Task: estimate the r2SCAN result for La3Co2Ge2 in Immm.
Answer: enthalpy of formation -0.53 eV atom⁻¹

Q: What does r2SCAN give for the random-alloy phase of Nb3Te0.75Sb0.25 in Pm-3n?
A: The enthalpy of formation is -0.27 eV atom⁻¹.

Task: estimate the optB88-vdW result for Pt3SiGe4 in R3m.
Answer: enthalpy of formation 0.01 eV atom⁻¹

Task: estimate the r2SCAN result for NaY2Se3 in Immm.
Answer: enthalpy of formation -1.99 eV atom⁻¹

Q: What does r2SCAN give for Ca2Pd3AgAl4 in P-4m2?
A: The enthalpy of formation is -0.66 eV atom⁻¹.

Task: estimate the r²SCAN+rVV10 result for GdScSb in P4/nmm.
Answer: enthalpy of formation -1.01 eV atom⁻¹

Q: What does PBEsol give for Au6Si in R-3?
A: The enthalpy of formation is 0.04 eV atom⁻¹.

Q: What does r²SCAN+rVV10 give for Ca3Ga2Cl8 in C2/m?
A: The enthalpy of formation is -2.13 eV atom⁻¹.

Task: estimate the r2SCAN result for L11 PdAg.
Answer: enthalpy of formation -0.08 eV atom⁻¹

Q: What does r2SCAN give for La3YRh8 in R3m?
A: The enthalpy of formation is -0.73 eV atom⁻¹.

Q: What does r²SCAN+SOC give for W3TaRh2 in Fmm2 (remark: doubtful: it includes the strain energy of another functional's geometry)?
A: The enthalpy of formation is 0.07 eV atom⁻¹.

Task: estimate the r2SCAN result for CoPt2Zn in I4/mmm.
Answer: enthalpy of formation -0.36 eV atom⁻¹